First-principles data

Compound & Symmetry & Method & Result \\
\hline
FeCuBr$_{3}$Cl & P1, #1 & r²SCAN+U+rVV10 & EFG tensor eigenvalue V$_{zz}$ for Cu -1.26 ×10²¹ V/m²; EFG asymmetry (Cu) 0.40; abs(C$_{Q}$) for Cu 6.71 MHz; highest-frequency Cu NQR line 3.44 MHz; EFG tensor eigenvalue V$_{zz}$ for Fe 1.35 ×10²¹ V/m²; EFG asymmetry (Fe) 0.35 \\
Tc$_{2}$O$_{3}$Br$_{4}$ & C2/m, #12 & r²SCAN+rVV10 & EFG tensor eigenvalue V$_{zz}$ for Tc -14.1 ×10²¹ V/m²; EFG asymmetry (Tc) 0.48; abs(C$_{Q}$) for Tc 43.8 MHz; highest-frequency Tc NQR line 7.17 MHz \\
MnMoTi$_{2}$ & P4/mmm, #123 & DFT (r2SCAN) & EFG tensor eigenvalue V$_{zz}$ for Ti 0.57 ×10²¹ V/m²; EFG asymmetry (Ti) 0.00; abs(C$_{Q}$) for Ti 3.40 MHz; highest-frequency Ti NQR line 0.728 MHz; EFG tensor eigenvalue V$_{zz}$ for Mo 2.93 ×10²¹ V/m²; EFG asymmetry (Mo) 0.00 \\
Bi$_{2}$AgK$_{2}$Cs$_{3}$ & R$\bar{3}$m, #166 & r²SCAN+rVV10 & EFG tensor eigenvalue V$_{zz}$ for K 0.96 ×10²¹ V/m²; EFG asymmetry (K) 0.00; abs(C$_{Q}$) for K 1.40 MHz; highest-frequency K NQR line 0.698 MHz; EFG tensor eigenvalue V$_{zz}$ for Ag -20.6 ×10²¹ V/m²; EFG asymmetry (Ag) 0.00 \\
Mg$_{2}$La$_{3}$SbO$_{9}$ & P2$_{1}$/c, #14 & DFT (r2SCAN) & EFG tensor eigenvalue V$_{zz}$ for Sb 1.00 ×10²¹ V/m²; EFG asymmetry (Sb) 0.53; abs(C$_{Q}$) for Sb 13.1 MHz; highest-frequency Sb NQR line 3.76 MHz \\
ZrMoN & P4/nmm & DFT (r2SCAN) & EFG tensor eigenvalue V$_{zz}$ for Zr 0.57 ×10²¹ V/m²; EFG asymmetry (Zr) 0.00; abs(C$_{Q}$) for Zr 2.40 MHz; highest-frequency Zr NQR line 0.721 MHz; EFG tensor eigenvalue V$_{zz}$ for Mo 1.11 ×10²¹ V/m²; EFG asymmetry (Mo) 0.00 \\
SnCuTlCl$_{6}$ & P$\bar{3}$1c, #163 & r²SCAN+rVV10 & EFG tensor eigenvalue V$_{zz}$ for Sn 0.27 ×10²¹ V/m²; EFG asymmetry (Sn) 0.00; EFG tensor eigenvalue V$_{zz}$ for Cl 15.7 ×10²¹ V/m²; EFG asymmetry (Cl) 0.50; abs(C$_{Q}$) for Cl 31.0 MHz; highest-frequency Cl NQR line 16.1 MHz \\
CuZrY & Cmcm, #63 & DFT (r2SCAN) & EFG tensor eigenvalue V$_{zz}$ for Y 3.17 ×10²¹ V/m²; EFG asymmetry (Y) 0.81; EFG tensor eigenvalue V$_{zz}$ for Zr 7.16 ×10²¹ V/m²; EFG asymmetry (Zr) 0.74; abs(C$_{Q}$) for Zr 30.5 MHz; highest-frequency Zr NQR line 8.41 MHz \\
C4H2Cl2N2S & P21/c & r²SCAN+rVV10 & EFG tensor eigenvalue V$_{zz}$ for S 26.6 ×10²¹ V/m²; EFG asymmetry (S) 0.93; abs(C$_{Q}$) for S 44.6 MHz; highest-frequency S NQR line 25.3 MHz \\
Ru$_{3}$ZrC & Pm$\bar{3}$m, #221 & DFT (r2SCAN) & EFG tensor eigenvalue V$_{zz}$ for Zr 0.00 ×10²¹ V/m²; EFG tensor eigenvalue V$_{zz}$ for Ru -2.70 ×10²¹ V/m²; EFG asymmetry (Ru) 0.00; abs(C$_{Q}$) for Ru 30.0 MHz; highest-frequency Ru NQR line 8.99 MHz; EFG tensor eigenvalue V$_{zz}$ for C 0.00 ×10²¹ V/m² \\
Ir$_{3}$Co$_{3}$Nb$_{2}$ & P$\bar{6}$m2, #187 & DFT (r2SCAN) & EFG tensor eigenvalue V$_{zz}$ for Co 3.43 ×10²¹ V/m²; EFG asymmetry (Co) 0.84; abs(C$_{Q}$) for Co 34.8 MHz; highest-frequency Co NQR line 6.89 MHz \\
C14H12CoN4O2 & C2/c & r²SCAN+rVV10 & EFG tensor eigenvalue V$_{zz}$ for Co 7.54 ×10²¹ V/m²; EFG asymmetry (Co) 0.12; abs(C$_{Q}$) for Co 76.6 MHz; highest-frequency Co NQR line 16.4 MHz; EFG tensor eigenvalue V$_{zz}$ for O 9.62 ×10²¹ V/m²; EFG asymmetry (O) 0.08 \\
Sn$_{4}$Pd$_{4}$La$_{3}$ & Immm, #71 & DFT (r2SCAN) & EFG tensor eigenvalue V$_{zz}$ for Sn 7.79 ×10²¹ V/m²; EFG asymmetry (Sn) 0.37 \\
Eu2MgSi2O7 & P-421m & DFT (r2SCAN) & EFG tensor eigenvalue V$_{zz}$ for Eu -12.2 ×10²¹ V/m²; EFG asymmetry (Eu) 0.05; abs(C$_{Q}$) for Eu 266 MHz; highest-frequency Eu NQR line 79.7 MHz; EFG tensor eigenvalue V$_{zz}$ for Mg 1.34 ×10²¹ V/m²; EFG asymmetry (Mg) 0.00 \\
Sc$_{6}$SiBi$_{2}$ & P$\bar{6}$2m, #189 & DFT (r2SCAN) & EFG tensor eigenvalue V$_{zz}$ for Si -2.70 ×10²¹ V/m²; EFG asymmetry (Si) 0.00; EFG tensor eigenvalue V$_{zz}$ for Bi 2.28 ×10²¹ V/m²; EFG asymmetry (Bi) 0.00; abs(C$_{Q}$) for Bi 23.3 MHz; highest-frequency Bi NQR line 3.88 MHz \\
TiCuAgSe$_{3}$ & P2$_{1}$/m, #11 & DFT (r2SCAN) & EFG tensor eigenvalue V$_{zz}$ for Ti 1.30 ×10²¹ V/m²; EFG asymmetry (Ti) 0.81; abs(C$_{Q}$) for Ti 7.74 MHz; highest-frequency Ti NQR line 1.54 MHz \\
NiTlNa$_{2}$O$_{4}$ & P2/m, #10 & r²SCAN+U & EFG tensor eigenvalue V$_{zz}$ for Tl -22.2 ×10²¹ V/m²; EFG asymmetry (Tl) 0.34; EFG tensor eigenvalue V$_{zz}$ for Ni -2.85 ×10²¹ V/m²; EFG asymmetry (Ni) 0.95; abs(C$_{Q}$) for Ni 11.2 MHz; highest-frequency Ni NQR line 6.37 MHz \\
AlGaRh$_{2}$ & P4/mmm, #123 & DFT (r2SCAN) & EFG tensor eigenvalue V$_{zz}$ for Rh -0.33 ×10²¹ V/m²; EFG asymmetry (Rh) 0.53; EFG tensor eigenvalue V$_{zz}$ for Ga 0.87 ×10²¹ V/m²; EFG asymmetry (Ga) 0.00; abs(C$_{Q}$) for Ga 3.61 MHz; highest-frequency Ga NQR line 1.80 MHz \\
WNb$_{2}$Ta$_{3}$ & P2$_{1}$/m, #11 & DFT (r2SCAN) & EFG tensor eigenvalue V$_{zz}$ for W 3.41 ×10²¹ V/m²; EFG asymmetry (W) 0.62 \\
AlGa$_{2}$Mg$_{5}$ & P6$_{3}$/mmc, #194 & DFT (r2SCAN) & EFG tensor eigenvalue V$_{zz}$ for Ga 0.66 ×10²¹ V/m²; EFG asymmetry (Ga) 0.00; abs(C$_{Q}$) for Ga 2.73 MHz; highest-frequency Ga NQR line 1.37 MHz; EFG tensor eigenvalue V$_{zz}$ for Al -0.83 ×10²¹ V/m²; EFG asymmetry (Al) 0.00 \\
Na$_{2}$KRbBr$_{4}$ & P2/m, #10 & r²SCAN+rVV10 & EFG tensor eigenvalue V$_{zz}$ for Rb -2.57 ×10²¹ V/m²; EFG asymmetry (Rb) 0.29; abs(C$_{Q}$) for Rb 8.30 MHz; highest-frequency Rb NQR line 4.21 MHz; EFG tensor eigenvalue V$_{zz}$ for K -1.03 ×10²¹ V/m²; EFG asymmetry (K) 0.23 \\
Nb$_{6}$LuCsCl$_{18}$ & P$\bar{3}$1c, #163 & DFT (r2SCAN) & EFG tensor eigenvalue V$_{zz}$ for Cs 3.43 ×10²¹ V/m²; EFG asymmetry (Cs) 0.00; abs(C$_{Q}$) for Cs 0.284 MHz; highest-frequency Cs NQR line 0.061 MHz; EFG tensor eigenvalue V$_{zz}$ for Lu -2.15 ×10²¹ V/m²; EFG asymmetry (Lu) 0.00 \\
AlAgTl$_{2}$F$_{6}$ & Fm$\bar{3}$m, #225 & DFT (r2SCAN) & EFG tensor eigenvalue V$_{zz}$ for Tl 0.00 ×10²¹ V/m²; EFG tensor eigenvalue V$_{zz}$ for Ag 0.00 ×10²¹ V/m²; EFG tensor eigenvalue V$_{zz}$ for Al 0.00 ×10²¹ V/m²; EFG tensor eigenvalue V$_{zz}$ for F 7.31 ×10²¹ V/m²; EFG asymmetry (F) 0.00 \\
HfTi2ZnN & P4/mmm & DFT (r2SCAN) & EFG tensor eigenvalue V$_{zz}$ for Hf -29.5 ×10²¹ V/m²; EFG asymmetry (Hf) 0.00; abs(C$_{Q}$) for Hf 2404 MHz; highest-frequency Hf NQR line 515 MHz; EFG tensor eigenvalue V$_{zz}$ for Ti -9.38 ×10²¹ V/m²; EFG asymmetry (Ti) 0.15 \\